Simulation summary

r2SCAN+rVV10 gives melt-quenched amorphous (In2O3)0.83(Al2O3)0.057(SiO2)0.113 (remark: a learned potential made the glass; this method failed its lab check; its conductivities tend to be low) an Allen–Feldman κ at 600 K of 0.836 W m-1 K-1.